Simulation summary

tetragonal Cs$_{2}$In$_{3}$ (I4/mmm, No. 139), hole transport by HSE06 + spin-orbit coupling → thermopower at 300 K for a doping level of 1e+18 cm⁻³ -43 uV/K, thermopower at 300 K for a doping level of 1e+19 cm⁻³ 260 uV/K, thermopower at 300 K for a doping level of 1e+20 cm⁻³ 106 uV/K, thermopower at 300 K for a doping level of 1e+21 cm⁻³ 21 uV/K
rhombohedral NaHoS$_{2}$ (R-3m, No. 166), conduction electrons by r2SCAN + spin-orbit coupling → thermopower at 300 K for a doping level of 1e+18 cm⁻³ -534 uV/K, thermopower at 300 K for a doping level of 1e+19 cm⁻³ -338 uV/K, thermopower at 300 K for a doping level of 1e+20 cm⁻³ -155 uV/K, thermopower at 300 K for a doping level of 1e+21 cm⁻³ -43 uV/K
CrB-type ZrSi, conduction electrons by r2SCAN + spin-orbit coupling (remark: The undoped crystal's own electrons and holes change the coefficient by 10 μV/K or more up to 10²¹ per cm³ at 300 K, up to 10²¹ at 600 K and up to 10²¹ at 900 K, and the second set's often at heavier doping and lower temperature too. Those values hang on the overlap, and on giving electrons and holes the same relaxation time. HSE06 gives these bands no gap) → thermopower at 300 K for a doping level of 1e+18 cm⁻³ -12 uV/K, thermopower at 300 K for a doping level of 1e+19 cm⁻³ -12 uV/K, thermopower at 300 K for a doping level of 1e+20 cm⁻³ -12 uV/K, thermopower at 300 K for a doping level of 1e+21 cm⁻³ -11 uV/K
tetragonal ordered Mg$_{0.5}$Cd$_{0.5}$Te (I-42d, No. 122), hole transport by r2SCAN + spin-orbit coupling → thermopower at 300 K for a doping level of 1e+18 cm⁻³ 513 uV/K, thermopower at 300 K for a doping level of 1e+19 cm⁻³ 317 uV/K, thermopower at 300 K for a doping level of 1e+20 cm⁻³ 139 uV/K, thermopower at 300 K for a doping level of 1e+21 cm⁻³ 42 uV/K
hexagonal GaTe (P6$_{3}$/mmc, No. 194), hole transport by r2SCAN + spin-orbit coupling (remark: The undoped crystal's own electrons and holes change the coefficient by 10 μV/K or more up to 10¹⁸ per cm³ at 600 K and up to 10¹⁹ at 900 K, and the second set's often at heavier doping and lower temperature too. Those values hang on the gap, and on giving electrons and holes the same relaxation time. r2SCAN usually makes a gap too narrow. HSE06 gives these bands a gap of 0.78 eV) → thermopower at 300 K for a doping level of 1e+18 cm⁻³ 354 uV/K, thermopower at 300 K for a doping level of 1e+19 cm⁻³ 172 uV/K, thermopower at 300 K for a doping level of 1e+20 cm⁻³ 56 uV/K
monoclinic Zn$_{2}$P$_{2}$S$_{6}$ (C2/m, No. 12), hole transport by HSE06 + spin-orbit coupling → thermopower at 300 K for a doping level of 1e+18 cm⁻³ 560 uV/K, thermopower at 300 K for a doping level of 1e+19 cm⁻³ 363 uV/K, thermopower at 300 K for a doping level of 1e+20 cm⁻³ 180 uV/K, thermopower at 300 K for a doping level of 1e+21 cm⁻³ 51 uV/K
tetragonal Sr$_{2}$Cu$_{2}$ZnO$_{2}$Se$_{2}$ (I4/mmm, No. 139), conduction electrons by HSE06 + spin-orbit coupling → thermopower at 300 K for a doping level of 1e+18 cm⁻³ -284 uV/K, thermopower at 300 K for a doping level of 1e+19 cm⁻³ -114 uV/K, thermopower at 300 K for a doping level of 1e+20 cm⁻³ -30 uV/K
CaTaO2N (Pmc21), holes by r2SCAN + spin-orbit coupling → thermopower at 300 K for a doping level of 1e+18 cm⁻³ 661 uV/K, thermopower at 300 K for a doping level of 1e+19 cm⁻³ 463 uV/K, thermopower at 300 K for a doping level of 1e+20 cm⁻³ 264 uV/K, thermopower at 300 K for a doping level of 1e+21 cm⁻³ 64 uV/K